Computed values

With r2SCAN meta-GGA, we obtain for Hg3SSe2 [P3m1] a unit cell volume (Z = 2) of 340.6 Å³.

With r2SCAN+rVV10, we obtain for L12 VIr3 a unit cell volume of 55.31 Å³ and a number of formula units Z of 1.